Computed values

When orthorhombic Al2Fe3Si4 (space group Cmcm) is calculated with DFT-r2SCAN, the net magnetization is 0.00 μ_B/atom.
We ran r2SCAN+rVV10 on trigonal ScTlS2 (space group P-3m1) and found that its net magnetization is 0.00 μ_B/atom.
We ran DFT-r2SCAN on cubic NiBiSe (space group P213) (remark: the magnetic order is undecided) and found that its net magnetization is 0.04 μ_B/atom.
We ran DFT-HSE06 on trigonal WSc2Ba3O9 (space group P-3m1) and found that its net magnetization is 0.00 μ_B/atom.
When scheelite-type VSmO4 is calculated with DFT-PBEsol (remark: 4f moments left out), the net magnetization is 0.00 μ_B/atom.
We ran r2SCAN+rVV10 on orthorhombic SnCeSe4 (space group Imm2) and found that its net magnetization is 0.00 μ_B/atom.
We ran r2SCAN+D4 on P2S2BrCl (space group Pmn21) and found that its net magnetization is 0.00 μ_B/atom.
When HfSeI (space group P42/mmc) is calculated with r2SCAN+rVV10, the net magnetization is 0.00 μ_B/atom.